Simulation summary

According to r2SCAN+rVV10, Br6ErRbSr (P-31c, no. 163) (remark: 4f levels left out) has an E_above_hull of 33 meV atom⁻¹ and a ρ_calc of 3.94 g cm⁻³.

At the r2SCAN+U level, FeAmTeO6 (P-31c) shows an E_above_hull of 0.0 meV atom⁻¹, a ρ_calc of 7.35 g cm⁻³ and a heat of formation with spin-orbit effects included of -2.018 eV atom⁻¹.

At the r2SCAN+U level, Cs2ZnMnF6 (Fm-3m) shows an E_above_hull of 22 meV atom⁻¹ and a ρ_calc of 5.33 g cm⁻³.

According to DFT-r2SCAN, Ba2BiTaO6 (R-3) has an E_above_hull of 10 meV atom⁻¹, a cohesion energy of 5.91 eV atom⁻¹, a ρ_calc of 8.01 g cm⁻³ and a heat of formation with spin-orbit effects included of -2.717 eV atom⁻¹.

According to r2SCAN+U, BaF6KV (P3m1, no. 156) has an E_above_hull of 0.0 meV atom⁻¹ and a ρ_calc of 4.40 g cm⁻³.

According to r2SCAN+rVV10, C7H7BN2O (P2_1/c, no. 14) has an E_above_hull of 239 meV atom⁻¹, a cohesion energy of 5.18 eV atom⁻¹ and a ρ_calc of 1.50 g cm⁻³.

At the r2SCAN+rVV10 level, Ag2In2Te3Se (C2) shows an E_above_hull of 6 meV atom⁻¹, a cohesion energy of 3.09 eV atom⁻¹, a ρ_calc of 5.90 g cm⁻³ and a heat of formation with spin-orbit effects included of -0.358 eV atom⁻¹.

At the r2SCAN+rVV10 level, C15H20N2O (Cc, no. 9) shows an E_above_hull of 135 meV atom⁻¹, a cohesion energy of 4.73 eV atom⁻¹ and a ρ_calc of 1.27 g cm⁻³.

At the r2SCAN+rVV10 level, C8H8BrNO4S (P-1) shows an E_above_hull of 256 meV atom⁻¹, a cohesion energy of 4.76 eV atom⁻¹ and a ρ_calc of 2.04 g cm⁻³.

At the DFT-r2SCAN level, Li3LuS3 (R-3) shows an E_above_hull of 29 meV atom⁻¹, a cohesion energy of 4.37 eV atom⁻¹ and a ρ_calc of 3.72 g cm⁻³.

According to r2SCAN+rVV10, Ni(BrO4)2·6H2O (P-3) has an E_above_hull of 128 meV atom⁻¹, a cohesion energy of 3.26 eV atom⁻¹ and a ρ_calc of 2.91 g cm⁻³.

At the r2SCAN+rVV10 level, Ag3NbS2Se2 (Cmm2, no. 35) shows an E_above_hull of 60 meV atom⁻¹, a cohesion energy of 3.95 eV atom⁻¹ and a ρ_calc of 4.79 g cm⁻³.

At the r2SCAN+U level, Ca3Fe2O14Si4 (C2/c, no. 15) shows an E_above_hull of 46 meV atom⁻¹ and a ρ_calc of 3.48 g cm⁻³.

At the DFT-r2SCAN level, YZrF7 (P21) shows an E_above_hull of 19 meV atom⁻¹, a cohesion energy of 6.00 eV atom⁻¹ and a ρ_calc of 3.73 g cm⁻³.

At the r2SCAN+rVV10 level, C9H16N2O4S (P21) shows an E_above_hull of 172 meV atom⁻¹, a cohesion energy of 4.45 eV atom⁻¹ and a ρ_calc of 1.56 g cm⁻³.

According to r2SCAN+rVV10, Rb2MgGeTe4 (I-42m) has an E_above_hull of 0.0 meV atom⁻¹, a cohesion energy of 3.06 eV atom⁻¹, a ρ_calc of 4.67 g cm⁻³ and a heat of formation with spin-orbit effects included of -0.858 eV atom⁻¹.

At the DFT-r2SCAN level, H3S3Y (P6_3/m, no. 176) shows an E_above_hull of 17 meV atom⁻¹, a cohesion energy of 3.81 eV atom⁻¹ and a ρ_calc of 2.81 g cm⁻³.

At the r2SCAN+rVV10 level, As3BiSe6 (P2_1/m, no. 11) shows an E_above_hull of 34 meV atom⁻¹, a cohesion energy of 2.97 eV atom⁻¹, a ρ_calc of 5.86 g cm⁻³ and a heat of formation with spin-orbit effects included of -0.152 eV atom⁻¹.

According to DFT-r2SCAN, Ce5Tl3 (I4/mcm) has an E_above_hull of 0.0 meV atom⁻¹, a cohesion energy of 3.63 eV atom⁻¹, a ρ_calc of 8.72 g cm⁻³ and a heat of formation with spin-orbit effects included of -0.415 eV atom⁻¹.

At the r2SCAN+rVV10 level, CdFrS3Y (Cmcm, no. 63) shows an E_above_hull of 3 meV atom⁻¹, a ρ_calc of 4.99 g cm⁻³ and a heat of formation with spin-orbit effects included of -1.680 eV atom⁻¹.

According to DFT-r2SCAN, BiO6RuTi (P312, no. 149) has an E_above_hull of 0.0 meV atom⁻¹, a cohesion energy of 5.27 eV atom⁻¹, a ρ_calc of 6.63 g cm⁻³ and a heat of formation with spin-orbit effects included of -1.848 eV atom⁻¹.

At the r2SCAN+U+rVV10 level, Br6K2MgV (P2_1/c, no. 14) shows an E_above_hull of 34 meV atom⁻¹ and a ρ_calc of 3.77 g cm⁻³.

According to r2SCAN+U, MgNi4O9 (P2/c, no. 13) has an E_above_hull of 225 meV atom⁻¹ and a ρ_calc of 3.78 g cm⁻³.

At the r2SCAN+rVV10 level, Br4HgTl2 (C2/m, no. 12) shows an E_above_hull of 27 meV atom⁻¹, a cohesion energy of 2.40 eV atom⁻¹, a ρ_calc of 6.85 g cm⁻³ and a heat of formation with spin-orbit effects included of -0.719 eV atom⁻¹.

According to r2SCAN+U+rVV10, TlCaFeBr5 (C2/c) has an E_above_hull of 63 meV atom⁻¹, a ρ_calc of 4.38 g cm⁻³ and a heat of formation with spin-orbit effects included of -1.341 eV atom⁻¹.

At the r2SCAN+rVV10 level, C8H8ClNO2 (P21) shows an E_above_hull of 255 meV atom⁻¹, a cohesion energy of 4.88 eV atom⁻¹ and a ρ_calc of 1.58 g cm⁻³.

According to r2SCAN+rVV10, Br8HgMg3 (R-3m, no. 166) has an E_above_hull of 16 meV atom⁻¹, a cohesion energy of 2.91 eV atom⁻¹, a ρ_calc of 4.60 g cm⁻³ and a heat of formation with spin-orbit effects included of -1.397 eV atom⁻¹.

At the DFT-r2SCAN level, LaYO2Se (P21/m) shows an E_above_hull of 16 meV atom⁻¹, a cohesion energy of 6.64 eV atom⁻¹ and a ρ_calc of 5.53 g cm⁻³.

At the r2SCAN+U level, GeO4V (I4_1md, no. 109) shows an E_above_hull of 0.0 meV atom⁻¹ and a ρ_calc of 5.43 g cm⁻³.

At the r2SCAN+rVV10 level, AtBiO (P4/nmm, no. 129) shows an E_above_hull of 0.0 meV atom⁻¹, a ρ_calc of 9.36 g cm⁻³ and a heat of formation with spin-orbit effects included of -0.797 eV atom⁻¹.

According to r2SCAN+rVV10, Cd2Rb2S4Sr (C2/m, no. 12) has an E_above_hull of 13 meV atom⁻¹, a cohesion energy of 3.45 eV atom⁻¹ and a ρ_calc of 4.00 g cm⁻³.

According to r2SCAN+rVV10, C10H22Cl2CuN2O8S2 (P-1, no. 2) has an E_above_hull of 531 meV atom⁻¹, a cohesion energy of 3.88 eV atom⁻¹ and a ρ_calc of 1.93 g cm⁻³.